When a Mg substitutional on Hf complexed with a vacancy on the O sublattice (MgHf–VO) in monoclinic HfO$_{2}$ (P2$_{1}$/c) is calculated with HSE06 (remark: the host may rearrange around Mg_Hf–v_O(+2)), the binding energy (positive if they attract) (Mg_Hf(0) + v_O(+2) → Mg_Hf–v_O(+2)) is 1.07 eV.
We ran HSE06 on an Ag substitutional on Zn complexed with a vacancy on the Zn sublattice (AgZn–VZn) in zincite (ZnO) and found that its binding energy (positive if they attract) (Ag_Zn(0) + v_Zn(+1) → Ag_Zn–v_Zn(+1)) is 0.51 eV, its binding energy (positive if they attract) (Ag_Zn(0) + v_Zn(0) → Ag_Zn–v_Zn(0)) is 0.65 eV, its binding energy (positive if they attract) (Ag_Zn(0) + v_Zn(-1) → Ag_Zn–v_Zn(-1)) is 0.68 eV, its binding energy (positive if they attract) (Ag_Zn(0) + v_Zn(-2) → Ag_Zn–v_Zn(-2)) is 0.56 eV and its binding energy (positive if they attract) (Ag_Zn(-1) + v_Zn(-2) → Ag_Zn–v_Zn(-3)) is -0.66 eV.
We ran r2SCAN on a Mg substitutional on B complexed with the H interstitial (Mg$_{B}$–H$_{i}$) in c-BN and found that its binding energy (positive if they attract) (Mg_B(-1) + H_i(+1) → Mg_B–H_i(0)) is 1.71 eV and its binding energy (positive if they attract) (Mg_B(-1) + H_i(-1) → Mg_B–H_i(-2)) is 0.19 eV.
When a N substitutional on O complexed with a P substitutional on Si (NO–PSi) in ZrSiO$_{4}$ (I4$_{1}$/amd) is calculated with r2SCAN (remark: N_O–P_Si(+6) may not be converged; N_O(+5) can rearrange into a lower defect; N_O(+5) may not be converged; the host may rearrange around N_O(+5)), the binding energy (positive if they attract) (N_O(+5) + P_Si(+1) → N_O–P_Si(+6)) is -2.11 eV.
When Ge on Si's site next to Hf on Si's site in alpha-quartz SiO2 (P3221) is calculated with PBE0, the binding energy (positive if they attract) (Ge_Si(0) + Hf_Si(0) → Ge_Si–Hf_Si(0)) is -0.06 eV.
When an Al substitutional on Si complexed with the H interstitial (Al$_{Si}$–H$_{i}$) in zircon-type HfSiO$_{4}$ is calculated with HSE06, the binding energy (positive if they attract) (Fermi level at the valence band's top) is 0.25 eV, the binding energy (positive if they attract) (Fermi level at mid-gap) is 0.83 eV, the binding energy (positive if they attract) (Fermi level at the conduction band's bottom) is -0.26 eV and the binding energy (positive if they attract) (between neutral defects) is 6.29 eV.
When B on Si's site next to Ge on Si's site in diamond cubic Si (Fd-3m) is calculated with r2SCAN, the binding energy (positive if they attract) (B_Si(-1) + Ge_Si(0) → B_Si–Ge_Si(-1)) is -0.03 eV.
We ran HSE06 on a Sn substitutional on Ga complexed with the H interstitial (Sn$_{Ga}$–H$_{i}$) in InGaZnO$_{4}$ (P2/m) (ordered alloy) and found that its binding energy (positive if they attract) (Fermi level at the valence band's top) is -0.44 eV, its binding energy (positive if they attract) (Fermi level at mid-gap) is -0.44 eV, its binding energy (positive if they attract) (Fermi level at the conduction band's bottom) is -0.17 eV and its binding energy (positive if they attract) (between neutral defects) is -0.17 eV.
When an As substitutional on Si complexed with a P substitutional on Ge (AsSi–PGe) in zinc-blende Si$_{0.5}$Ge$_{0.5}$ (ordered alloy) is calculated with HSE06 (remark: As_Si–P_Ge can rearrange into a lower defect), the binding energy (positive if they attract) (As_Si(+1) + P_Ge(+1) + e⁻ → As_Si–P_Ge(+1)) is 0.04 eV and the binding energy (positive if they attract) (As_Si(+1) + P_Ge(+1) + 2 e⁻ → As_Si–P_Ge(0)) is 0.58 eV.
We ran r2SCAN on a vacancy on the F sublattice complexed with the H interstitial (V$_{F}$–H$_{i}$) in fluorite CaF$_{2}$ and found that its binding energy (positive if they attract) (v_F(+1) + H_i(+1) → v_F–H_i(+2)) is -0.29 eV.
We ran r2SCAN on Al on Sn's site next to In on Sn's site in rutile SnO2 (P42/mnm) and found that its binding energy (positive if they attract) (Al_Sn(0) + In_Sn(-1) → Al_Sn–In_Sn(-1)) is 0.11 eV and its binding energy (positive if they attract) (Al_Sn(-1) + In_Sn(-1) → Al_Sn–In_Sn(-2)) is -0.33 eV.
When P on Si's site next to Si on N's site in β-Si3N4 (P63/m) is calculated with HSE06 (remark: some electrons of P_Si–Si_N(-4) may be the host's own; P_Si–Si_N(-4) may not be converged; P_Si–Si_N can rearrange into a lower defect; the host may rearrange around P_Si–Si_N(-4); some electrons of P_Si(-3) may be the host's own), the binding energy (positive if they attract) (P_Si(-3) + Si_N(-1) → P_Si–Si_N(-4)) is 2.69 eV.
We ran PBE0 on an O substitutional on N complexed with a native N interstitial (O$_{N}$–N$_{i}$) in wurtzite AlN (P6$_{3}$mc) and found that its binding energy (positive if they attract) (O_N(+1) + N_i(-1) → O_N–N_i(0)) is 1.26 eV.
We ran HSE06 on a Be substitutional on Al complexed with an O substitutional on As (BeAl–OAs) in zinc-blende AlAs and found that its binding energy (positive if they attract) (Fermi level at the valence band's top) is 1.05 eV, its binding energy (positive if they attract) (Fermi level at mid-gap) is 1.05 eV, its binding energy (positive if they attract) (Fermi level at the conduction band's bottom) is -0.27 eV and its binding energy (positive if they attract) (between neutral defects) is 2.47 eV.
When a Ca substitutional on Y complexed with a N substitutional on O (CaY–NO) in cubic Y$_{2}$O$_{3}$ is calculated with HSE06 (remark: the host may rearrange around Ca_Y–N_O(+5); Ca_Y–N_O(+5) may not be converged; the host may rearrange around Ca_Y(+1)), the binding energy (positive if they attract) (Ca_Y(+1) + N_O(+4) → Ca_Y–N_O(+5)) is 1.27 eV.
When a F substitutional on O complexed with the H interstitial (F$_{O}$–H$_{i}$) in θ-Al$_{2}$O$_{3}$ (C2/m) is calculated with r2SCAN, the binding energy (positive if they attract) (F_O(+1) + H_i(+1) → F_O–H_i(+2)) is -0.48 eV, the binding energy (positive if they attract) (F_O(+1) + H_i(-1) → F_O–H_i(0)) is 0.96 eV and the binding energy (positive if they attract) (F_O(-1) + H_i(-1) → F_O–H_i(-2)) is 0.05 eV.
When a C substitutional on O complexed with a La substitutional on Zr (CO–LaZr) in ordered Hf$_{0.5}$Zr$_{0.5}$O$_{2}$ (Pc) (ordered alloy) is calculated with HSE06 (remark: the host may rearrange around C_O–La_Zr(+3); the host may rearrange around C_O(+4)), the binding energy (positive if they attract) (Fermi level at mid-gap) is 0.98 eV.
We ran HSE06 on a Mg substitutional on Si complexed with a native C interstitial (Mg$_{Si}$–C$_{i}$) in 4H-SiC (P6$_{3}$mc) (remark: Mg_Si–C_i(+2) can rearrange into a lower defect; Mg_Si–C_i can rearrange into a lower defect) and found that its binding energy (positive if they attract) (Fermi level at the valence band's top) is 2.36 eV.
When Se on P's site next to a vacancy of In in zinc-blende InP (F-43m) is calculated with r2SCAN (remark: Se_P–v_In(+1) can rearrange into a lower defect; Se_P–v_In can rearrange into a lower defect; v_In(0) can rearrange into a lower defect; the host may rearrange around v_In(0); v_In can rearrange into a lower defect), the binding energy (positive if they attract) (Se_P(+1) + v_In(0) → Se_P–v_In(+1)) is 0.49 eV.
We ran r2SCAN on a vacancy of Si next to interstitial H in Si2N2O (Cmc21) (remark: the host may rearrange around v_Si–H_i(+1); v_Si can rearrange into a lower defect) and found that its binding energy (positive if they attract) (v_Si(0) + H_i(+1) → v_Si–H_i(+1)) is 2.09 eV.
We ran r2SCAN on an O substitutional complexed with a S substitutional (OC–SC) in cubic diamond (C) (remark: O_C–S_C(-1) has rearranged away from the named sites) and found that its binding energy (positive if they attract) (O_C(-1) + S_C(0) → O_C–S_C(-1)) is 5.91 eV.
When a F substitutional on O complexed with a Si substitutional on La (FO–SiLa) in hexagonal La$_{2}$O$_{3}$ is calculated with HSE06, the binding energy (positive if they attract) (Fermi level at the host's own trapped hole's level) is 0.23 eV and the binding energy (positive if they attract) (Fermi level at mid-gap) is 0.23 eV.